First-principles data

r2SCAN meta-GGA predicts that the Mössbauer signal from 193Ir nuclei in Sc4Ni2IrCu (R-3m) has an isomer shift against Ir metal (Ir) of 2.12 mm/s.

r2SCAN+rVV10 predicts that CrSiSe3 (R-3) (300 K) has a lattice thermal conductivity within one 100 nm grain (a) of 11 W/(m K), a lattice thermal conductivity within one 100 nm grain (b) of 11 W/(m K) and a lattice thermal conductivity within one 100 nm grain (c) of 0.88 W/(m K).

r2SCAN with HSE06 band edges predicts that the lithium interstitial in Bi2S6O21 (P-1) (in the growth limit that most favours this defect) (remark: further charges may be stable) has a formation energy with Fermi level in mid gap of 0.77 eV.

PET-OMat-S (machine-learned potential) predicts that In5AlP4Sb2 (P3m1) (remark: without LO-TO splitting) has a highest zone-center phonon frequency of 403 cm-1.